CrVO4-type iron(III) phosphate / r²SCAN+U / per-axis rms displacement of Fe atoms from equilibrium at 0 K 0.041 Å / per-axis rms displacement of P atoms from equilibrium at 0 K 0.038 Å / per-axis rms displacement of O atoms from equilibrium at 0 K 0.054 Å
Sc₃SbTe₂ in #71 / r²SCAN+rVV10 / per-axis rms displacement of Sc atoms from equilibrium at 0 K 0.053 Å / per-axis rms displacement of Sb atoms from equilibrium at 0 K 0.038 Å / per-axis rms displacement of Te atoms from equilibrium at 0 K 0.038 Å
ordered Ba₀.₂₅Sr₀.₇₅O in #221 / r2SCAN / per-axis rms displacement of Ba atoms from equilibrium at 0 K 0.035 Å / per-axis rms displacement of Sr atoms from equilibrium at 0 K 0.041 Å / per-axis rms displacement of O atoms from equilibrium at 0 K 0.066 Å
CaAuIn₂ in #63 / r2SCAN / per-axis rms displacement of Ca atoms from equilibrium at 0 K 0.056 Å / per-axis rms displacement of Au atoms from equilibrium at 0 K 0.037 Å / per-axis rms displacement of In atoms from equilibrium at 0 K 0.041 Å
Cu4PtO5 in P2/m / r2SCAN / per-axis rms displacement of Cu atoms from equilibrium at 0 K 0.040 Å / per-axis rms displacement of Pt atoms from equilibrium at 0 K 0.028 Å / per-axis rms displacement of O atoms from equilibrium at 0 K 0.052 Å
SrB₂S₄ in #66 / r2SCAN / per-axis rms displacement of Sr atoms from equilibrium at 0 K 0.045 Å / per-axis rms displacement of B atoms from equilibrium at 0 K 0.059 Å / per-axis rms displacement of S atoms from equilibrium at 0 K 0.050 Å
Sr₂CdZnO₂S₂ in #156 / r2SCAN / per-axis rms displacement of Sr atoms from equilibrium at 0 K 0.042 Å / per-axis rms displacement of Cd atoms from equilibrium at 0 K 0.043 Å / per-axis rms displacement of Zn atoms from equilibrium at 0 K 0.048 Å / per-axis rms displacement of O atoms from equilibrium at 0 K 0.059 Å / per-axis rms displacement of S atoms from equilibrium at 0 K 0.053 Å
Ti₂S in #58 / r2SCAN / per-axis rms displacement of Ti atoms from equilibrium at 0 K 0.040 Å / per-axis rms displacement of S atoms from equilibrium at 0 K 0.044 Å